Calculated properties

orthorhombic PtPdMg2 in Cmmm by r2SCAN -> absorption cross section per particle volume (C_abs/V) for a small sphere immersed in water, 400 to 700 nm 21 μm²/μm³, absorption cross section per particle volume (C_abs/V) for a small sphere immersed in water, 700 to 1350 nm 4.1 μm²/μm³